Simulation summary

- BaMnRuP2 (space group P4/mmm): DFT (r2SCAN) volume of the unit cell (Z = 4) 412.4 Å³, volume per atom 20.62 Å³
- F8KP2Rb (space group C2): PET-MAD-S 1.6 (machine-learned potential) volume of the unit cell 409.3 Å³, number of formula units Z 2, volume per atom 17.06 Å³
- L21 AlCo2Mn: DFT (PBEsol) volume of the unit cell (Z = 4) 178.0 Å³
- MoSe2Te2W (space group P3m1): rev-vdW-DF2 volume of the unit cell 137.5 Å³, number of formula units Z 1, volume per atom 22.91 Å³
- USb (space group Fm-3m): DFT (PBEsol) volume of the unit cell (Z = 4) 226.1 Å³
- Ge2SbTa (space group R3m): PET-MAD-S 1.6 (machine-learned potential) volume of the unit cell (hexagonal axes, Z = 3) 251.2 Å³
- Cu (space group Fm-3m): DFT (PBE) volume of the unit cell (4 atoms) 47.86 Å³
- AlN2NaZn (space group P4_2/m): r2SCANh volume of the unit cell (Z = 2) 140.2 Å³